Calculated properties

With r2SCAN+rVV10, we obtain for the (10-1) face of lead titanium oxide (PbTi₂O₆) [C2/m, monoclinic] (remark: about 0.3 eV more on a face of like energy) a surface ionisation energy I at the semilocal level of 7.55 eV and a surface electron affinity (semilocal DFT) of 6.11 eV. With r2SCAN+rVV10, we obtain for the HgAg₂SiTe₄(102) surface [I-4, tetragonal] (remark: a learned potential puts a cut that couldn't be used 0.07 J/m² lower) a surface ionisation energy I at the semilocal level of 5.27 eV and a surface electron affinity (semilocal DFT) of 4.55 eV.